DFT results

SnPb₃Se₂Te₂ (Cmmm) by r2SCAN => D_calc 7.562 g/cc, average nearest-neighbor distance 3.145 Å, unit-cell parameter a 8.939 Å, cell length b 12.68 Å, cell parameter along the c axis 4.468 Å, mean distance d_avg of the 6 nearest atoms from the Sn site 3.129 Å
Ti₁₀BBi₆ (P3̄1m) by r2SCAN => DOS at EF 0.64 per eV per atom